Formula; Symmetry; System; Theory; Remark; Formation energy [eV]
VO(AsO4) (vanadyl arsenate); P4/n, #85; Va(O)⁰, μ_O at the O-rich limit; DFT (r2SCAN); -; 2.11
epsilon-FeSi; P213; neutral Fe vacancy, 32-atom cell, Si-rich; PET-OMat-S (machine-learned potential); -; 0.36
sodium antimonide NaSb; P21/c, #14; O(i)⁰, supercell size: 32 atoms, chemical potential limit: Sb-rich; DFT (r2SCAN); -; -2.19
monoclinic Cr5Te8; -; Vac(Te)⁰ (site 1 of 3), supercell size: 26 atoms, chemical potential limit: Te-rich; DFT-PBEsol; -; 2.15
RbLaBe4N4; P4/nbm; neutral N vacancy, N-rich; DFT (r2SCAN); -; 4.47
C (carbon); Fd-3m, #227; C(i)⁰, 54-atom supercell, elemental reference states; LCBOP (force field); -; 10.51
ordered Sn0.75Si0.25O2; Cmmm, #65; Vac(O)⁰ (next to 1 Si), 24-atom supercell, elemental reference states; DFT-PBEsol; doubtful: it includes the strain energy of another functional's geometry; 3.97
C3 Ge1; P-4m2, #115; Vac(C)⁰ (next to 2 C), supercell size: 32 atoms, chemical potential limit: C-rich; DFT-PBE; doubtful; -0.71
CdI2-type magnesium chloride; -; Vac(Mg)⁰, supercell size: 27 atoms, chemical potential limit: Mg-rich; PBE+D3(BJ); -; 7.91
Mo4S3Se3Te2; Pm; neutral Te vacancy (site 2 of 2), 24-atom cell, from the pure elements; TPSS; doubtful: it includes the strain energy of another functional's geometry; 1.55
ordered Mg0.5Zn0.5O; R-3m, #166; Vac(Mg)⁰, in-plane biaxial strain of +2.4%, (0001) orientation (pseudocubic {111}), 28-atom simulation cell, elemental phases as reference; DFT-PBEsol; -; 7.24
Mn-Ni-In compound MnNi2In; Fm-3m, #225; Ni(Mn)⁰, 32-atom supercell, elemental reference states; DFT (r2SCAN); doubtful: it includes the strain energy of another functional's geometry; 0.96
Ni2P; P31m; neutral P-on-Ni antisite (11-fold site), 27-atom cell, P-rich; PET-OMAD-S (machine-learned potential); -; 1.46
Cu2InAl3; Fmm2; neutral Cu-on-Al antisite (15-fold site), 36-atom cell, from the pure elements; PET-MAD-S 1.6 (machine-learned potential); -; 0.15
ordered RbBr0.5I0.5; P4/mmm, #123; H(i)⁰, 32-atom supercell, elemental reference states; DFT-PBEsol; -; 2.11
ordered Cd0.5Hg0.5S0.5Se0.5; Pmm2, #25; Se(Hg)⁰, 32-atom supercell, elemental reference states; DFT-PBEsol; -; 1.79
GaBN2; P3m1; neutral N vacancy (next to 3 B and 1 Ga), 36-atom cell, from the pure elements; DFT-PBEsol; -; 4.09
titanium tantalum carbide TiTaC2; R-3m, #166; Vac(Ti)⁰, 28-atom supercell, elemental reference states; DFT (r2SCAN); -; 6.42
ordered InGa0.5Al0.5S3; R3, #146; Vac(S)⁰ (site 2 of 2), 30-atom supercell, elemental reference states; DFT-PBEsol; -; 1.91
KRbH2; R-3m; neutral potassium antisite on the rubidium site, 28-atom supercell, referenced to the pure elements; DFT (LDA); doubtful: it includes the strain energy of another functional's geometry; 0.01
yttrium scandium aluminum nitride YScAlN3; Pm, #6; Vac(N)⁰ (site 3 of 6), 24-atom supercell, elemental reference states; DFT-PBE; -; 3.14
WMoRu6; P-6m2; neutral Mo-on-Ru antisite (site 2 of 2), 24-atom cell, from the pure elements; DFT-PBE; doubtful: it includes the strain energy of another functional's geometry; 0.66
tungsten titanium carbide WTiC2; R-3m, #166; W(Ti)⁰, 28-atom supercell, elemental reference states; SevenNet-0 (machine-learned potential); doubtful; 1.91
GeSSe; -; neutral Se vacancy in a sheet, 36-atom cell, from the pure elements; DFT (r2SCAN); doubtful: it includes the strain energy of another functional's geometry; 0.24